Computed values

Zr2TiSb [P4/mmm] / r2SCAN+D3(BJ)-ATM / volume of the unit cell: 81.11 Å³ / number of atoms in the cell: 4
CsK5P2 [P3m1] / GGA-PBEsol / volume of the unit cell: 284.2 Å³ / number of atoms in the cell: 8
LaY2Pd [Pnma] / GGA-PBE / volume of the unit cell (Z = 4): 471.8 Å³
Al3NPSb [P3m1] / GGA-PBEsol / volume of the unit cell (6 atoms): 113.4 Å³ / volume per atom: 18.91 Å³
TaRuS4 [P2_1/c] / GGA-PBE / volume of the unit cell (12 atoms): 203.6 Å³
HfAlTaN3 [P3m1] / LDA / volume of the unit cell (6 atoms): 60.02 Å³ / volume per atom: 10.00 Å³
Lu2O2Te [Pnma] / r²SCAN / volume of the unit cell (20 atoms): 371.2 Å³ / volume per atom: 18.56 Å³
KNbO3 [Fd-3m] / HSE / volume of the unit cell: 1178 Å³ / number of formula units Z: 16 / volume per atom: 14.72 Å³
PdCoOSe [R3m] / GGA-PBE / volume of the unit cell (hexagonal axes, 12 atoms): 174.5 Å³ / volume per atom: 14.54 Å³
pyrite-type MgTe2 [Pa-3] / GGA-PBE / volume of the unit cell: 359.0 Å³ / number of atoms in the cell: 12
GeNbS4 [P-3m1] / r²SCAN / volume of the unit cell (6 atoms): 122.8 Å³
RbKTi4(PO4)6 [R-3] / r²SCAN / volume of the unit cell (hexagonal axes, 108 atoms): 1407 Å³
SrPd3Ga4 [P4/mmm] / r²SCAN / volume of the unit cell: 153.3 Å³ / number of formula units Z: 1
Ba2SnWS6 [Pmn2_1] / SevenNet-l3i5 (machine-learned potential) (remark: doubtful: it relaxed to a cell whose proportions differ from the given one's by over 8%) / volume of the unit cell: 512.0 Å³ / number of formula units Z: 2
CoB [I41/amd] / GGA-PBEsol / volume of the unit cell (16 atoms): 121.6 Å³ / volume per atom: 7.599 Å³
CsSnIBr2 [P4/mmm] / r²SCAN / volume of the unit cell (Z = 1): 213.9 Å³ / volume per atom: 42.78 Å³